Calculations on LaYTe4S2 (space group Amm2) with r²SCAN+rVV10 yield a spin polarisation of the current, negative for the minority spin of 0.00 %, a root-mean-square Fermi velocity of 17.16 10⁵ m/s, a lowest plasma frequency of any direction of 0.27 eV, a resistivity times mean free path of 19.3 10⁻¹⁶ Ω m², a resistivity times mean free path, along the best axis of 12.4 10⁻¹⁶ Ω m² and a highest plasma frequency of any direction of 8.25 eV.
Calculations on tetragonal Ca3SiTa2 (space group P4/nmm) with DFT (r2SCAN) yield a spin polarisation of the current, negative for the minority spin of 0.00 %, a lowest plasma frequency of any direction of 1.61 eV, a highest plasma frequency of any direction of 3.10 eV, a resistivity times mean free path of 25.3 10⁻¹⁶ Ω m², a resistivity times mean free path, along the best axis of 19.9 10⁻¹⁶ Ω m² and a resistivity times mean free path, along the worst axis of 55.1 10⁻¹⁶ Ω m².
Calculations on tetragonal HfSe (space group P4/nmm) with r²SCAN+D4 yield a spin polarisation of the current, negative for the minority spin of 0.00 %, a root-mean-square Fermi velocity of 3.79 10⁵ m/s, a plasma frequency along a of 3.28 eV, a plasma frequency along b of 3.28 eV, a plasma frequency along c of 1.93 eV and a lowest plasma frequency of any direction of 1.93 eV.
With DFT (r2SCAN), we obtain for Ag3GeS4 (space group I-42m) a spin polarisation of the current, negative for the minority spin of 0.00 %, a lowest plasma frequency of any direction of 2.05 eV, a highest plasma frequency of any direction of 2.25 eV, a resistivity times mean free path of 22.3 10⁻¹⁶ Ω m², a resistivity times mean free path, along the best axis of 19.7 10⁻¹⁶ Ω m² and a resistivity times mean free path, along the worst axis of 30.5 10⁻¹⁶ Ω m².
Calculations on tetragonal Al4RhRu (space group P4/mmm) with DFT (r2SCAN) yield a spin polarisation of the current, negative for the minority spin of 0.00 %, a lowest plasma frequency of any direction of 2.40 eV, a highest plasma frequency of any direction of 2.48 eV, a resistivity times mean free path of 27.9 10⁻¹⁶ Ω m², a resistivity times mean free path, along the best axis of 27.5 10⁻¹⁶ Ω m² and a resistivity times mean free path, along the worst axis of 28.9 10⁻¹⁶ Ω m².
Calculations on tetragonal Ba2BiO4 (space group I4/mmm) with DFT (r2SCAN) yield a spin polarisation of the current, negative for the minority spin of 0.00 %, a lowest plasma frequency of any direction of 0.15 eV, a highest plasma frequency of any direction of 3.43 eV, a resistivity times mean free path of 45.2 10⁻¹⁶ Ω m², a resistivity times mean free path, along the best axis of 30.2 10⁻¹⁶ Ω m² and a root-mean-square Fermi velocity of 7.28 10⁵ m/s.
With DFT (r2SCAN), we obtain for cubic BiO2 (space group Fm-3m) a spin polarisation of the current, negative for the minority spin of 0.00 %, a lowest plasma frequency of any direction of 3.49 eV, a highest plasma frequency of any direction of 3.49 eV, a resistivity times mean free path of 12.8 10⁻¹⁶ Ω m², a resistivity times mean free path, along the best axis of 12.8 10⁻¹⁶ Ω m² and a resistivity times mean free path, along the worst axis of 12.8 10⁻¹⁶ Ω m².
With DFT (r2SCAN), we obtain for trigonal As3Sb4Sn (space group P-3m1) a spin polarisation of the current, negative for the minority spin of 0.00 %, a lowest plasma frequency of any direction of 1.76 eV, a highest plasma frequency of any direction of 1.85 eV, a resistivity times mean free path of 94.7 10⁻¹⁶ Ω m², a resistivity times mean free path, along the best axis of 89.7 10⁻¹⁶ Ω m² and a resistivity times mean free path, along the worst axis of 97.4 10⁻¹⁶ Ω m².
Calculations on IrSb (space group P63/mmc) with DFT (r2SCAN) yield a spin polarisation of the current, negative for the minority spin of 0.00 %, a lowest plasma frequency of any direction of 6.29 eV, a highest plasma frequency of any direction of 6.83 eV, a resistivity times mean free path of 9.9 10⁻¹⁶ Ω m², a resistivity times mean free path, along the best axis of 9.7 10⁻¹⁶ Ω m² and a resistivity times mean free path, along the worst axis of 10.4 10⁻¹⁶ Ω m².